DFT results

According to PBEsol, SnGeSi6 (space group No. 1) has a cell volume of 526.3 Å³, a number of atoms in the cell of 24 and a volume per atom of 21.93 Å³.
According to PBE+D3, CdSnO2 (space group No. 99) has a cell volume V of 73.34 Å³ and a number of atoms in the cell of 4.
According to PBEsol, Bi2Sb2AsP3 (space group No. 8) has a unit-cell volume of 390.9 Å³, a number of atoms in the cell of 16 and a volume per atom of 24.43 Å³.
According to PET-OMAD-S+D3(BJ) (machine-learned potential), Al4SrBaS4Se4 (space group No. 21) has a unit cell volume of 682.4 Å³, a number of formula units Z of 2 and a volume per atom of 24.37 Å³.
According to PET-MAD-S 1.6 (machine-learned potential), Mg5S3Se2 (space group No. 160) has a unit cell volume (hexagonal axes) of 723.7 Å³, a number of formula units Z of 3 and a volume per atom of 24.12 Å³.
At the HSE06 level, Au2YMg (space group No. 123) shows a cell volume V of 82.43 Å³ and a number of atoms in the cell of 4.
At the r²SCAN level, kotoite (magnesium orthoborate) shows a conventional cell volume (Z = 2) of 203.9 Å³ and a volume per atom of 9.270 Å³.
At the r2SCAN+rVV10 level, WPbBaO6 (space group No. 149) shows a unit-cell volume of 145.9 Å³ and a number of atoms in the cell of 9.
According to r²SCAN, InSb (space group C2/m) has a volume of the conventional unit cell of 108.8 Å³, a number of formula units Z of 2 and a volume per atom of 27.19 Å³.
According to r2SCAN+rVV10, Sn2Ag (space group No. 166) has a cell volume V (hexagonal axes) of 224.5 Å³ and a number of atoms in the cell of 9.
At the r²SCAN level, BiInPd2 (space group No. 57) shows a unit cell volume of 341.0 Å³ and a number of atoms in the cell of 16.
According to r2SCAN+rVV10, C14H24Cu2O22 (space group No. 2) has a volume of the unit cell (Z = 1) of 503.4 Å³.
According to SevenNet-0 (machine-learned potential), Mn6AgZnN2 (space group P4/mmm) has a cell volume of 120.3 Å³, a number of formula units Z of 1 and a volume per atom of 12.03 Å³.
At the PBEsol level, CuAg3Cl4 (space group No. 121) shows a unit-cell volume of 376.1 Å³, a number of atoms in the cell of 16 and a volume per atom of 23.51 Å³.
At the HSE06 level, VSr3PO8 (space group No. 160) shows a unit cell volume (hexagonal axes) of 527.0 Å³ and a number of atoms in the cell of 39.
According to PET-MAD-S 1.6 (machine-learned potential), WRb2ClI5 (space group No. 107) has a unit-cell volume of 693.8 Å³ and a number of atoms in the cell of 18.
At the r2SCAN+D3(BJ)-ATM level, V2ZnMg2O8 (space group No. 12) shows a unit cell volume (Z = 2) of 283.0 Å³.
According to r²SCAN, BiInBa6Sb (space group No. 174) has a cell volume V of 401.1 Å³, a number of atoms in the cell of 9 and a volume per atom of 44.57 Å³.
At the r²SCAN level, In3Zr (space group No. 139) shows a conventional cell volume (8 atoms) of 179.1 Å³.
According to PET-MAD-S 1.6 (machine-learned potential), GaTlPd4Nb2 (space group No. 47) has a volume of the unit cell (8 atoms) of 132.8 Å³ and a volume per atom of 16.60 Å³.
According to r²SCAN, MgAu3Zn3 (space group R-3) has a unit cell volume (hexagonal axes) of 723.2 Å³, a number of formula units Z of 6 and a volume per atom of 17.22 Å³.
At the HSE06 level, TiCa4SiO8 (space group No. 65) shows a cell volume V (Z = 2) of 319.5 Å³.
At the PBE level, Ni2MnVSb2 (space group No. 115) shows a cell volume of 103.0 Å³ and a number of atoms in the cell of 6.
At the HSE06 level, CdGeCl6 (space group R-3) shows a cell volume V (hexagonal axes) of 569.6 Å³ and a number of atoms in the cell of 24.
At the PBEsol level, PtRuO4 (space group No. 65) shows a volume of the conventional unit cell (Z = 2) of 127.0 Å³.
According to r2SCAN+rVV10, PdSbPo (space group No. 29) has a conventional cell volume (Z = 4) of 298.9 Å³ and a volume per atom of 24.91 Å³.
According to PBE, WP (space group P-6m2) has a unit-cell volume of 29.32 Å³ and a number of formula units Z of 1.
At the PBEsol level, SnCuRuSc (space group No. 216) shows a unit-cell volume of 255.9 Å³ and a number of formula units Z of 4.
According to BLYP, K3Cr2P3S12 (space group P21/c) (remark: it relaxed far from the starting structure) has a cell volume (Z = 4) of 2526 Å³.
According to r²SCAN, AuNaCl4 (space group No. 36) has a unit cell volume of 657.6 Å³, a number of formula units Z of 4 and a volume per atom of 27.40 Å³.
At the HSE06 level, Ba2TaMoO6 (space group P4/mmm) shows a unit cell volume (Z = 1) of 137.0 Å³.
According to HSE06, U3Sr4BaO14 (space group No. 64) has a conventional cell volume (Z = 4) of 1420 Å³.